| Compound | Symmetry | Method | Result |
|---|---|---|---|
| ZrMoC2 | P63/mmc | PBEsol | unit cell volume (Z = 2) 89.44 Å³ |
| K3HgO | P21/m | r2SCAN | unit cell volume (10 atoms) 291.3 Å³ |